r2SCAN shifted to the HSE06 gap run on K2Mg2Nb4O13 (space group C2/m) finished: refractive index at 589 nm (at 7° from a) = 1.93, refractive index at 589 nm (along b) = 1.99, refractive index at 589 nm (nearly perpendicular to the ab plane) = 2.07